{"compound": "Ag2ScInO4", "space_group": "P-3m1", "system": "Ag vacancy, in equilibrium with the phases into which the crystal would decompose", "method": "r2SCAN with HSE06 band edges", "formation energy with Fermi level at valence band top (charge 0) [eV]": 2.36, "formation energy with Fermi level at valence band top (charge -1) [eV]": 2.46}